Ba3MgNb32O56 (Pm) by r²SCAN → total magnetic moment 0.00 μB per formula unit